Calculated properties

Zr2Pb2C (P-3m1) | r2SCAN+rVV10 | solar-weighted absorptance of a planar surface 38 % | −ε′/ε″ (633 nm) 0.04 | spectral reflectance at 633 nm 54 %
BiTiS2 (R-3m) | DFT-r2SCAN | solar-weighted absorptance of a planar surface 42 % | −ε′/ε″ (633 nm) 0.19 | spectral reflectance at 633 nm 43 % | light transmittance τv of a layer of thickness 10 nm under daylight illumination 44 % | variation of reflectance R with polarisation at 633 nm 32 points | ratio of the two largest principal plasma energies (smaller/larger) 1
orthorhombic Ga1 Pt1 Y1 (Pnma) | DFT-r2SCAN | solar-weighted absorptance of a planar surface 42 % | −ε′/ε″ (633 nm) 0.18 | spectral reflectance at 633 nm 53 % | light transmittance τv for a 10-nm-thick layer 36 %
ScCu4Sn (F-43m) | DFT-r2SCAN | solar-weighted absorptance of a planar surface 36 % | −ε′/ε″ (555 nm) 0.66 | spectral reflectance at 555 nm 70 % | light transmittance τv of a layer of thickness 10 nm under daylight illumination 17 % | variation of reflectance R with polarisation at 555 nm 0 points | ratio of the two largest principal plasma energies (smaller/larger) 1
hexagonal Ca1 Cd1 Pb1 (P-62m) | DFT-r2SCAN | solar-weighted absorptance of a planar surface 42 % | −ε′/ε″ (532 nm) 0.15 | spectral reflectance at 532 nm 61 % | light transmittance τv of a layer of thickness 10 nm under daylight illumination 16 % | variation of reflectance R with polarisation at 532 nm 8 points | ratio of the two largest principal plasma energies (smaller/larger) 1
trigonal Hg1 Li8 (P-31m) | DFT-r2SCAN | solar-weighted absorptance of a planar surface 14 % | −ε′/ε″ (555 nm) 5.36 | spectral reflectance at 555 nm 90 % | light transmittance τv of a layer of thickness 10 nm under daylight illumination 65 % | variation of reflectance R with polarisation at 555 nm 3 points | ratio of the two largest principal plasma energies (smaller/larger) 1
trigonal Cd1 In5 Pt3 (P3m1) | DFT-r2SCAN | solar-weighted absorptance of a planar surface 23 % | −ε′/ε″ (633 nm) 2.58 | spectral reflectance at 633 nm 84 % | light transmittance τv of a layer of thickness 10 nm under daylight illumination 52 % | variation of reflectance R with polarisation at 633 nm 1 points | ratio of the two largest principal plasma energies (smaller/larger) 1
orthorhombic Ba1 K1 Po3 (Cmcm) | r2SCAN+rVV10 | solar-weighted absorptance of a planar surface 55 % | −ε′/ε″ (555 nm) 2.21 | spectral reflectance at 555 nm 40 % | light transmittance τv of a layer of thickness 10 nm under daylight illumination 94 % | variation of reflectance R with polarisation at 555 nm 88 points
cubic C1 Ge1 Y3 (Pm-3m) | DFT-r2SCAN | solar-weighted absorptance of a planar surface 55 % | −ε′/ε″ (633 nm) 0.00 | spectral reflectance at 633 nm 44 % | variation of reflectance R with polarisation at 633 nm 0 points | ratio of the two largest principal plasma energies (smaller/larger) 1
tetragonal Hg1 Mg1 Na2 Sn2 (P4/mmm) | r2SCAN+rVV10 | solar-weighted absorptance of a planar surface 24 % | −ε′/ε″ (633 nm) 1.20 | spectral reflectance at 633 nm 76 % | light transmittance τv of a layer of thickness 10 nm under daylight illumination 32 % | variation of reflectance R with polarisation at 633 nm 25 points
tetragonal As1 Se1 Th1 (P4/nmm) | r2SCAN+rVV10 | solar-weighted absorptance of a planar surface 53 % | −ε′/ε″ (633 nm) 0.00 | spectral reflectance at 633 nm 28 %
hexagonal Cu5 Lu6 Ni1 Si6 (P-62m) | DFT-r2SCAN | solar-weighted absorptance of a planar surface 42 % | −ε′/ε″ (633 nm) 0.60 | spectral reflectance at 633 nm 63 % | variation of reflectance R with polarisation at 633 nm 11 points | ratio of the two largest principal plasma energies (smaller/larger) 1